Computed values

At the MS1 level, Ti2MoCu (P4/mmm) (on the lattice of Ti2MoAl) shows a N(E) within ~0.2 eV of EF of 0.988 states/eV per atom and an average band velocity magnitude at EF of 3.260 10⁵ m/s.
According to r²SCAN, MnIr₂Al₃ intermetallic (P4/mmm, tetragonal) (-3.6% biaxial strain parallel to (110), zero out-of-plane strain) has a N(E) within ~0.2 eV of EF of 0.299 states/eV per atom, a degree of spin polarisation around EF of 16.45 % and a max. atomic spin moment ms of 2.491 μ_B.
According to HSE06, Pt₅In intermetallic (P6̄2m, hexagonal) (under biaxial strain of +1.6% in the (0001) plane) has a N(E) within ~0.2 eV of EF of 0.788 states/eV per atom, a strain energy per atom of 3.900 meV/atom and an avg. in-plane stress (+ = tension) of 1.823 GPa.
At the r²SCAN level, Ag₂Cu₅Al intermetallic (I4/mmm, tetragonal) (constrained to the Ag₂Zn₅Al lattice) shows a N(E) within ~0.2 eV of EF of 0.253 states/eV per atom.
At the HISS level, AlRh intermetallic (I4₁/amd, tetragonal) (constrained to the AlCu lattice) shows a N(E) within ~0.2 eV of EF of 0.512 states/eV per atom and an average band velocity magnitude at EF of 5.440 10⁵ m/s.
At the PBEsol level, the (101̄0) facet of Co₃Pd intermetallic (P6₃/mmc, hexagonal) (8.9 Å thick film) shows a N(E) within ~0.2 eV of EF of 0.852 states/eV per atom, a degree of spin polarisation around EF of -62.44 % and a max. atomic spin moment ms of 1.934 μ_B.
At the PBEsol level, FeIr₂Mg₃ intermetallic (P4/mmm, tetragonal) (remark: not the ground state) shows a N(E) within ~0.2 eV of EF of 0.634 states/eV per atom, a degree of spin polarisation around EF of -57.65 %, a GH of 57.01 GPa, an E_VRH of 148.0 GPa, an elastic stiffness c11 of 148.7 GPa and an elastic stiffness c12 of 115.6 GPa.
At the OFR2 level, BaSrPdAg intermetallic (Amm2, orthorhombic) shows a N(E) within ~0.2 eV of EF of 0.502 states/eV per atom and an average band velocity magnitude at EF of 4.854 10⁵ m/s.
At the optPBE-vdW level, the hafnium tantalum vanadium carbide HfTa₂V₃C₃ (P3m1, trigonal) shows a N(E) within ~0.2 eV of EF of 0.607 states/eV per atom.
At the MS-PBEl level, the molybdenum chromium aluminum carbide MoCr₃Al₂C₂ (P3m1, trigonal) shows a N(E) within ~0.2 eV of EF of 0.625 states/eV per atom.
At the r²SCAN level, CrRh₃ intermetallic (Pm3̄m, cubic) (under uniaxial strain of +1.2% in the [111] direction) shows a N(E) within ~0.2 eV of EF of 1.004 states/eV per atom, an average band velocity magnitude at EF of 5.010 10⁵ m/s, a degree of spin polarisation around EF of 23.60 %, a max. atomic spin moment ms of 2.914 μ_B, a strain energy per atom of 2.526 meV/atom and a σ_uniaxial (tensile > 0) of 5.018 GPa.
According to r²SCAN, L12 Pt₃Cd (under biaxial strain of -1.6% in the (001) plane) has a N(E) within ~0.2 eV of EF of 0.869 states/eV per atom, an average band velocity magnitude at EF of 4.545 10⁵ m/s, a strain energy per atom of 5.083 meV/atom and an avg. in-plane stress (+ = tension) of -3.416 GPa.
At the HSE06 level, TiSiC₂ (R3m, rhombohedral) shows a N(E) within ~0.2 eV of EF of 0.161 states/eV per atom.
At the BLYP level, Nb₈Ni intermetallic (Fmmm, orthorhombic) (at p = 4 GPa) shows a N(E) within ~0.2 eV of EF of 0.988 states/eV per atom.
According to r2SCAN+SOC, Ag2Ga5Al (I4/mmm) has a N(E) within ~0.2 eV of EF of 0.387 states/eV per atom.
At the HISS level, CrCoNi₂ intermetallic (P4/mmm, tetragonal) (constrained to the CrCoPt₂ lattice) (remark: doubtful: it relaxed to a cell whose proportions differ from the given one's by over 8%) shows a N(E) within ~0.2 eV of EF of 0.243 states/eV per atom, a degree of spin polarisation around EF of -29.89 % and a max. atomic spin moment ms of 4.048 μ_B.
At the HSE06 level, TiMo₂Si₃Ge₃ (C2, monoclinic) (under uniaxial strain of +1.2% in the [010] direction) shows a N(E) within ~0.2 eV of EF of 0.169 states/eV per atom.
At the r²SCAN level, CrMn2Ni (Fm-3m) shows a N(E) within ~0.2 eV of EF of 0.452 states/eV per atom, an average band velocity magnitude at EF of 2.048 10⁵ m/s, a degree of spin polarisation around EF of 77.17 % and a max. atomic spin moment ms of 3.907 μ_B.
According to r²SCAN, Ru3Al (Fm-3m) has a N(E) within ~0.2 eV of EF of 0.870 states/eV per atom, an average band velocity magnitude at EF of 2.614 10⁵ m/s, a degree of spin polarisation around EF of 49.04 % and a max. atomic spin moment ms of 1.667 μ_B.
According to LDA, Hf₂ZrSe₂Te₄ (P3m1, trigonal) has a N(E) within ~0.2 eV of EF of 0.295 states/eV per atom.
At the PBEsol level, the (010) facet of Pd₅Au₂Zn₂ intermetallic (C2/m, monoclinic) (4.0 Å thick film) shows a N(E) within ~0.2 eV of EF of 0.629 states/eV per atom.
According to HSE06, the (010) surface of IrIn3 (Pnma) (12.5 Å film) has a N(E) within ~0.2 eV of EF of 0.494 states/eV per atom.
According to r²SCAN, Hg₂PbBi₅ intermetallic (Cm, monoclinic) (under biaxial strain of +0.8% in the (010) plane) has a N(E) within ~0.2 eV of EF of 0.460 states/eV per atom.
At the BEEF-vdW level, the chromium tungsten silicide Cr₆WSi (Pm3̄, cubic) shows a N(E) within ~0.2 eV of EF of 1.011 states/eV per atom.
At the MS0 level, InNbCu₄ intermetallic (F4̄3m, cubic) shows a N(E) within ~0.2 eV of EF of 0.541 states/eV per atom, a degree of spin polarisation around EF of 74.02 % and a max. atomic spin moment ms of 1.175 μ_B.
At the LAK level, the titanium molybdenum tantalum silicide TiMo₂TaSi₄ (Pmm2, orthorhombic) (remark: doubtful) shows a N(E) within ~0.2 eV of EF of 0.388 states/eV per atom.
At the WC level, Ti3NbCN3 (Amm2) shows a N(E) within ~0.2 eV of EF of 0.353 states/eV per atom.
According to revTPSS, the scandium ruthenium rhodium boride ScRu₂RhB₂ (Cmmm, orthorhombic) has a N(E) within ~0.2 eV of EF of 0.557 states/eV per atom.
At the HSE06+D3(BJ) level, Zr2SSe2Te (Cm) shows a N(E) within ~0.2 eV of EF of 0.035 states/eV per atom, a GH of 29.82 GPa, an E_VRH of 71.23 GPa and a VRH Poisson's ratio of 0.194.
According to LAK, CaNiAlSi2 (I-4m2) (on the lattice of CaPdAlSi2) has a N(E) within ~0.2 eV of EF of 0.254 states/eV per atom.
At the r2SCAN+SOC level, RuRhPt₂Al₄ intermetallic (P4mm, tetragonal) shows a N(E) within ~0.2 eV of EF of 0.274 states/eV per atom.
At the MS0 level, TiMnCo₂ intermetallic (P4/mmm, tetragonal) (remark: doubtful) shows a N(E) within ~0.2 eV of EF of 0.261 states/eV per atom, an average band velocity magnitude at EF of 4.658 10⁵ m/s, a degree of spin polarisation around EF of 41.88 % and a max. atomic spin moment ms of 3.276 μ_B.